Computed values

InGa₃TeSeS₂ [Cm] | PET-OMat-S+D3(BJ) (machine-learned potential) | unit cell volume 414.8 Å³ | number of formula units Z 2 | volume per atom 25.93 Å³